* a-Al2O3/Ge(100) heterojunction: r²SCAN with hybrid band edges (remark: a learned potential made the glass; this method failed its lab check) hole barrier 3.30 eV, photoemission threshold 3.82 eV
* a-Ba0.9Sc0.1O1.05/4H-SiC heterojunction: r²SCAN with hybrid band edges (remark: a learned potential made the glass) hole barrier 1.298 eV
* Mo3Hf gate electrode on a-HfO2: r²SCAN with HSE06 band edges (remark: a learned potential made the glass; doubtful) hole barrier 4.17 eV
* Ru(11-20) contact to single-layer Bi2Se3: r²SCAN+rVV10 with HSE06 band edges (remark: the sheet didn't stay whole; this method failed a lab check: a barrier's change between two contacts, against spectra) hole barrier 1.413 eV
* Im-3m Nb(100) on Fm-3m PbSe(100): r²SCAN+rVV10 with HSE06 band edges (remark: this method failed a lab check: a barrier's change between two metals on one substrate) hole barrier 0.553 eV
* crystalline MoTiN2 gate electrode on a-HfSiO4, with 7 interfacial O atoms per nm²: r²SCAN with HSE06 band edges (remark: a learned potential made the glass; doubtful) hole barrier 2.819 eV
* CaCd gate electrode on a-HfO2: r²SCAN with HSE06 band edges (remark: a learned potential made the glass; doubtful) hole barrier 4.60 eV
* crystalline Nb3TiC4 gate electrode on a-HfO2: r²SCAN with HSE06 band edges (remark: a learned potential made the glass; doubtful) hole barrier 3.908 eV